First-principles data

r²SCAN+rVV10 run on MnSnO2(OH)2 [Fdd2] finished: volume per atom = 9 Å3/atom
DFT-PBEsol run on In2BPAs2 [I-4m2] finished: volume per atom = 22 Å3/atom
DFT (r2SCAN) run on CsAlSi [P4/nmm] finished: volume per atom = 29 Å3/atom
hybrid DFT (HSE06) run on SrCu2GeSe4 [Ama2] finished: volume per atom = 24 Å3/atom